Calculated properties

Fr3TlO2 (space group #11); r2SCAN+rVV10; average Bader charge of Fr 0.76 e; average Bader charge of Tl 0.36 e; average Bader charge of O -1.32 e
ScIn5Al6O18 (space group Pmc21); HSE06 hybrid DFT; net spin moment 0.00 Bohr magnetons per atom